r2SCAN+D3(BJ)-ATM run on chalcopyrite zinc tin nitride finished: unit cell volume = 214.2 Å³, number of atoms in the cell = 16, volume per atom = 13.39 Å³
GGA-PBE run on DySbTe (P4/nmm) finished: unit-cell volume = 169.6 Å³, number of atoms in the cell = 6